Calculated properties

GaNaGeO<sub>4</sub> (#82) by HSE06 -> unit-cell volume (Z = 2) 203.6 Å³, volume per atom 14.54 Å³
kotoite-type Mg<sub>3</sub>B<sub>2</sub>O<sub>6</sub> by BLYP -> unit-cell volume (22 atoms) 214.9 Å³
Ge<sub>2</sub>Bi<sub>2</sub>STe<sub>4</sub> (#8) by r2SCAN -> unit-cell volume 593.5 Å³, number of atoms in the cell 18, volume per atom 32.97 Å³
CsCl-type LiHg (Pm-3m) by PBE -> unit-cell volume 37.07 Å³, number of formula units Z 1, volume per atom 18.54 Å³
WB6 (P63/m) by r2SCAN -> unit-cell volume 444.1 Å³, number of atoms in the cell 56, volume per atom 7.930 Å³
ZnIn2Te4 (I-4) by r2SCANh -> unit-cell volume (Z = 2) 478.8 Å³
GaAl2In2BP6 (Cm) by PBEsol -> unit-cell volume 483.3 Å³, number of atoms in the cell 24
SnCdNaRbS<sub>4</sub> (#82) by PBEsol -> unit-cell volume 430.9 Å³, number of atoms in the cell 16